Calculated properties

intermetallic SrHgPb [P63mc, no. 186] / Meep, on r²SCAN+rVV10 / WGP extinction ratio at 248 nm 17.8 dB / WGP transmission T (λ = 248 nm) 44 %